Calculations on monoclinic NaH₂I [P2₁/m, no. 11] with DFT (LDA) yield a unit cell volume of 169.0 Å³, a number of formula units Z of 2 and a volume per atom of 21.13 Å³.

Calculations on monoclinic SrMn₃O₄ [P2₁, no. 4] with r2SCAN+U yield a unit cell volume (Z = 2) of 204.5 Å³.

Calculations on trigonal CrTiSiC₃ [P3m1, no. 156] with LAK yield a unit cell volume of 71.44 Å³ and a number of atoms in the cell of 6.

Calculations on BaAl2PbO6 [I-42m] with MACE-MPA-0+D3(BJ) (machine-learned potential) yield a unit cell volume (Z = 2) of 228.7 Å³.

With mBEEF, we obtain for hexagonal In₂O₃ [P6₃/mmc, no. 194] a unit cell volume (Z = 2) of 135.6 Å³ and a volume per atom of 13.56 Å³.

With rev-vdW-DF2, we obtain for triclinic WOBr₂I₂ [P1̄, no. 2] a unit cell volume (6 atoms) of 169.7 Å³.

With DFT-r2SCAN, we obtain for triclinic PbCu₂(SeO₃)₃ [P1̄, no. 2] a unit cell volume (60 atoms) of 859.2 Å³.

With SCAN, we obtain for orthorhombic ordered Mg₀.₅Zn₀.₅O [Cmmm, no. 65] a unit cell volume of 195.7 Å³ and a number of atoms in the cell of 16.

With DFT-PBE, we obtain for trigonal Hg₆S₅Te [P3m1, no. 156] a unit cell volume of 343.0 Å³, a number of formula units Z of 1 and a volume per atom of 28.59 Å³.

Calculations on rhombohedral NaAsCO [R3̄, no. 148] with SevenNet-0 (machine-learned potential) yield a unit cell volume (hexagonal axes) of 1369 Å³, a number of atoms in the cell of 72 and a volume per atom of 19.01 Å³.

With r2SCAN+rVV10, we obtain for rhombohedral C [R3̄m, no. 166] a unit cell volume (hexagonal axes, 12 atoms) of 107.9 Å³.

Calculations on orthorhombic BiAs [Pnma, no. 62] with r2SCAN+rVV10 yield a unit cell volume of 219.5 Å³, a number of atoms in the cell of 8 and a volume per atom of 27.44 Å³.

Calculations on cubic ordered Al₀.₇₅Ga₀.₂₅N [P4̄3m, no. 215] with DFT-PBEsol yield a unit cell volume (8 atoms) of 85.57 Å³.

Calculations on tetragonal Ca(BH₄)₂ [I4/m, no. 87] with DFT-r2SCAN yield a unit cell volume of 206.4 Å³, a number of atoms in the cell of 22 and a volume per atom of 9.380 Å³.

With r2SCAN+rVV10, we obtain for tetragonal MgNiFeSnSe₄ [P4mm, no. 99] a unit cell volume of 171.8 Å³, a number of atoms in the cell of 8 and a volume per atom of 21.48 Å³.

Calculations on Ca2Mg3Au [R-3m] with DFT-r2SCAN yield a unit cell volume (hexagonal axes, 18 atoms) of 450.7 Å³.